DFT results

At the r²SCAN+rVV10, harmonic level, orthorhombic TeF6 shows a highest phonon by r2SCAN with dispersion forces of 751 cm⁻¹, a vibrational entropy at 298 K by r2SCAN with dispersion forces of 179.2 J/(mol K) and a frequency of the most imaginary phonon by r2SCAN with dispersion forces (negative, or 0 if there is none) of 0 cm⁻¹.